DFT results

| compound | space group | method | remark | result |
|---|---|---|---|---|
| LiLu2AuO2Te2 | P-4m2 | PBEsol | - | unit-cell volume 148.5 Å³; number of atoms in the cell 8; volume per atom 18.56 Å³ |
| Zr2PdPtGeSi | Pmm2 | PBEsol | - | unit cell volume (6 atoms) 113.7 Å³ |
| NbTi2Te2Se4 | C2/m | rVV10 | - | cell volume 451.4 Å³; number of atoms in the cell 18 |
| YErNi6Si4 | P6/mmm | PBEsol | not the ground state | unit cell volume 162.0 Å³; number of atoms in the cell 12; volume per atom 13.50 Å³ |
| Pb3SnS4 | P4/mmm | MACE-MPA-0 (machine-learned potential) | - | cell volume V (Z = 1) 213.6 Å³ |
| Ti2Rh2AsP | P-4m2 | r²SCAN+D3(BJ) | - | unit cell volume 95.64 Å³; number of formula units Z 1 |
| CaAu5 | F-43m | r2SCAN | - | volume of the unit cell 473.5 Å³; number of formula units Z 4 |
| Th3Ir | I-42m | r2SCAN | - | unit cell volume 880.6 Å³; number of formula units Z 8 |
| LiHgBr3 | Pnma | r²SCAN+rVV10 | - | volume of the conventional unit cell (20 atoms) 553.4 Å³; volume per atom 27.67 Å³ |
| Fe2GaO4 | Imma | PBE+U | - | conventional cell volume (Z = 4) 308.8 Å³ |
| Tl4SnTe3 | I4/mcm | PBE | - | unit cell volume (32 atoms) 1069 Å³ |
| Na4ScO2F3 | C2/m | r2SCAN | - | cell volume V (Z = 2) 238.0 Å³ |